Calculated properties

monoclinic AlCu2Zn6 (C2/m)
functional: DFT-r2SCAN
mean Bader basin volume (Cu): 14.9 Å³
mean Bader basin volume (Zn): 14.1 Å³
mean Bader basin volume (Al): 11.2 Å³

arsenopyrite-type RuSSb, F_S
functional: r2SCAN with HSE06 band edges
transition level above valence band (+1/0): 0.61 eV
transition level below conduction band (+1/0): 0.93 eV
transition level above valence band (0/-1): 0.89 eV
transition level below conduction band (0/-1): 0.65 eV

tetragonal Cu2O2Sr (I41/amd), +3% (100) biaxial strain, out-of-plane dimension fixed
functional: rigid-ion Morse (force field)
energy relative to the unstrained cell: 13.28 meV/atom
mean in-plane stress, positive in tension: 4.656 GPa

EuGe2-type barium disilicide, P = 2 GPa
functional: DFT (LDA)
remark: doubtful
mean Fermi velocity: 5.860 10⁵ m/s

orthorhombic Ag2In4Sr (Pnma)
functional: DFT-r2SCAN
plasma frequency: 4.19 eV
rms Fermi velocity: 7.26 ×10⁵ m/s
resistivity times mean free path: 21.5 ×10⁻¹⁶ Ω m²
lowest plasma frequency: 3.41 eV
highest plasma frequency: 4.97 eV
resistivity times mean free path along best axis: 15.2 ×10⁻¹⁶ Ω m²

tetragonal Cl4KRbRuS2 (I-4m2)
functional: DFT-r2SCAN
remark: doubtful: two programs disagree under PBEsol
lowest optical phonon at the zone centre (negative if imaginary): -125.9 cm⁻¹

monoclinic AcCa2KSe4 (P2/m)
functional: r2SCAN+rVV10
calculated least direct gap: 1.78 eV
calculated band gap with spin-orbit coupling: 1.70 eV

tetragonal BLiMgN2 (I-4m2), (100) facet, t_film = 7.6 Å
functional: DFT-PBEsol
surface energy: 0.73 J/m2

Fm-3m Ag(111)/Pbcn CaNb2O6(100)
functional: r2SCAN+rVV10
remark: this method failed a lab check: work of separation
work of separation: 0.494 J/m²

tetragonal potassium tetrafluorobromate (KBrF4) (I4/mcm), electron transport
functional: HSE06 + SOC
Seebeck coefficient at 600 K (doping 1e+18 per cm³): -626 μV/K
Seebeck coefficient at 600 K (doping 1e+19 per cm³): -428 μV/K
Seebeck coefficient at 600 K (doping 1e+20 per cm³): -237 μV/K
Seebeck coefficient at 600 K (doping 1e+21 per cm³): -86 μV/K

α-bismuth tetratitanate, H_i
functional: r2SCAN with HSE06 band edges
transition level below conduction band (+1/-1): 0.23 eV

cubic AlRhRuV (F-43m)
functional: DFT-r2SCAN
site moments (V): 0.94 μB
site moments (Ru): -0.12 μB
site moments (Rh): 0.11 μB